C14H10Cl4FeO2S7 (P-1), at 4 GPa
functional: vdW-DF-cx
largest atomic spin magnetic moment: 3.756 μB

Ag2FeSnS4 (Fmm2)
functional: AM05+U
largest atomic spin magnetic moment: 3.478 μB